[r2SCAN meta-GGA] YScZn (P6_3/mmc): conventional cell volume = 137.4 Å³, number of formula units Z = 2
[DFT-LDA] Nb3TaMo4 (P4/mmm): unit-cell volume (8 atoms) = 128.3 Å³